Simulation summary

In2IrO6 (space group P42/mnm) was studied in DFT-HSE06, where its calculated band gap equals 1.19 eV.
Within DFT-HSE06, RbKMoSe4 (space group P21/m) is found to have a calculated band gap of 1.66 eV.